DFT results

Within r2SCAN, Cu2SO4 (C2/c) is found to have an E_above_hull of 101 meV atom⁻¹, an E_coh of 4.10 eV atom⁻¹ and a calculated density of 4.08 g/cc. In experiments on Cu2SO4 (Fddd), the density is 3.605 g/cm³.
Within r2SCAN, MnCuAs (Pnma) is found to have an E_above_hull of 49 meV atom⁻¹, an E_coh of 3.58 eV atom⁻¹ and a calculated density of 7.06 g/cc.
AgCuCd2F8 (P-1) was studied in r²SCAN+U, where its E_above_hull equals 31 meV atom⁻¹ and its calculated density equals 5.88 g/cc.
Within r2SCAN, Na4ReO4N (I4) is found to have an E_above_hull of 0.0 meV atom⁻¹, an E_coh of 4.44 eV atom⁻¹, a calculated density of 4.72 g/cc and an E_form (SOC) of -1.630 eV atom⁻¹.